GaAs–GaP alloy (30% GaP) doped with Mg to 10^17 cm⁻³, grown at 900 °C, anion share 0.5 and a hydrogen partial pressure of 10^−1 bar, with a post-growth anneal at 475 °C
functional: VASP (PBEsol with hybrid band edges)
log₁₀(p/cm⁻³): 16.98
acceptor ionisation energy: 0.0260 eV
μ − μ_sat: -0.706 eV

tetragonal InAl₂N₃ in I4̄m2, (001) biaxial strain, ε = -3%
functional: GGA-PBEsol
relative change in the (001) interplanar spacing: 3.507 %

orthorhombic Ni₂Bi₆I₃ in Imm2
functional: r2SCAN+rVV10
cell volume per atom: 34.7 Å³/atom

orthorhombic BrF₅ in Pnma
functional: r²SCAN
mass density: 3.17 g/cm3
energy above the convex hull of competing phases: -116 meV/atom
E_coh per atom: 1.95 eV per atom
experiment: BrF5 (solid): density 3.09 g/cm³ (212 K, solid at melting point)

tetragonal K₂CuMnF₈ in P4/m
functional: HSE06
calculated lowest direct bandgap: 3.20 eV

tetragonal CsIrP in P4/nmm
functional: vdW-DF3-opt2
mass density: 6.45 g/cm3
energy above the convex hull of competing phases: -6 meV/atom
DOS at EF: 0.55 per eV per atom

VWSi in F-43m
functional: GGA-PBEsol
remark: without LO-TO splitting
highest phonon wavenumber at q = 0 (without LO–TO splitting): 289 1/cm

trigonal Mg₄H₂O₅ in P3̄m1, isolated sheet, 1-layer-thick film
functional: LDA
conduction-band effective mass: 0.81 m_0

rhombohedral Zr₂TiCu₃ in R3̄m
functional: r²SCAN
cell volume per atom: 16.0 Å³/atom

hexagonal RbAu₃Se₂ in P6₃/mmc
functional: HSEsol
calculated lowest direct bandgap: 1.65 eV
mass density: 6.65 g/cm3
energy above the convex hull of competing phases: 48 meV/atom

tetragonal Al₃PSb₂ in I4̄m2
functional: revPBE+D3(BJ)
conduction-band effective mass: 0.18 m_0

TmPtOS2Cl in P-3m1
functional: HSE06
remark: 4f levels left out
calculated bandgap: 0.72 eV

ZnSe, (001) biaxial strain, ε = +0.75%
functional: GGA-PBE
calculated bandgap: 1.31 eV
experiment: unstrained ZnSe (F-43m): band gap 2.6 eV (0 K)

rhombohedral SrCS₃ in R3c
functional: r2SCAN+rVV10
E_f: -0.79 eV per atom

rhombohedral RbMn₂F₆ in R3̄m
functional: r2SCAN+U
magnetic moment per atom: 1.00 μB per atom

P-AuBr, isolated sheet, 1-layer-thick film
functional: PBE+D3(BJ)
cleaving energy: 0.30 J m⁻²

orthorhombic LaMoN₃ in Pbcm
functional: r²SCAN
magnetic moment per atom: 0.00 μB per atom

zinc-blende AlAs in F-43m, -0.75% biaxial strain in the (001) plane
functional: PBEsol on HSE06 bands with spin–orbit coupling
directionally averaged electron mobility at 300 K: 509.2 cm²/Vs
electron mobility at 300 K averaged over directions in the strained plane: 439.7 cm²/Vs
μe at 300 K (⊥ strained plane): 648.4 cm²/Vs
Tr(μh)/3 at T = 300 K: 224.2 cm²/Vs
μh (strain-plane average, 300 K): 241.4 cm²/Vs
component of the hole mobility tensor normal to the strained plane at 300 K: 189.7 cm²/Vs
experiment: unstrained AlAs (F-43m): electron mobility 280 cm²/(V s) (300 K, Hall mobility, highest experimental value), hole mobility 100 cm²/(V s) (approximate)

rhombohedral PbTiO₃ in R3m
functional: r2SCAN+rVV10
remark: without LO-TO splitting
highest phonon wavenumber at q = 0 (without LO–TO splitting): 581 1/cm
experiment: PbTiO3 (tetragonal, P4mm): highest zone-centre phonon 794 cm⁻¹ (single crystal, A1(LO3) mode, Raman)

B1 HfN, [001] axis strained uniaxially by +3%
functional: r²SCAN
remark: without LO-TO splitting
highest phonon wavenumber at q = 0 (without LO–TO splitting): 504 1/cm

monoclinic LaBe₂H₇ in P2₁
functional: r²SCAN
calculated bandgap: 4.05 eV

tetragonal MgZnTe₂ in P4̄m2, ε_biax = +1% in the (001) plane, all other strains zero
functional: WC
calculated bandgap: 1.45 eV

monoclinic NbVS₄Cl₄ in C2
functional: r2SCAN+rVV10
magnetic moment per atom: 0.00 μB per atom

boron-doped silicon with a dopant concentration of 10^20.31 cm⁻³, grown at 750 °C under a hydrogen partial pressure of 10^0 bar and subsequently annealed at 500 °C
functional: our DFT code (r2SCAN)
log₁₀(p/cm⁻³): 20.31
μ − μ_sat: 0.433 eV